Simulation summary

Within HSE06, tetragonal Cl6Cs2Sb in #141 is found to have a magnetic moment of 0.00 μB/formula unit.

Within r2SCAN, hexagonal B12LiMg2Nb3 in #191 is found to have a magnetic moment of 0.00 μB/formula unit.

Within HSEsol, orthorhombic Cd2GeSe4 in #31 is found to have a magnetic moment of 0.00 μB/formula unit.

tetragonal LuNi4Pd5Ti2 in #123 was studied in r2SCAN, where its magnetic moment equals 0.00 μB/formula unit.